Calculations on monoclinic Zn8Au2Cu (C2/m, monoclinic) with DFT (r2SCAN) yield an interband ε2 at 0.5 eV of 93, an interband ε2 at 0.75 eV of 59, an interband ε2 at 1 eV of 41, an interband ε2 at 1.25 eV of 28, an interband ε2 at 1.5 eV of 19 and an interband ε2 at 2 eV of 12. With DFT (r2SCAN), we obtain for Ca2LaRh2 (Immm) a La quadrupolar coupling constant CQ (absolute value) of 26.4 MHz, a position of the highest-frequency peak in the lanthanum NQR spectrum of 5.46 MHz, an electric field gradient (EFG) Vzz at rhodium nuclei of 8.22 ×10²¹ V/m² and an asymmetry parameter of the electric field gradient at Rh of 0.47.